Computed values

Task: estimate the DFT (r2SCAN) result for CsIO3 (Pmn21).
Answer: net magnetic moment 0.00 μB/formula unit

Task: estimate the DFT (r2SCAN) result for SrN2 (C2/c).
Answer: net magnetic moment 0.00 μB/formula unit